orthorhombic PtNi₅ (Cmmm) | HSE06 hybrid DFT | volume of the conventional unit cell (12 atoms) 148.8 Å³ | volume per atom 12.40 Å³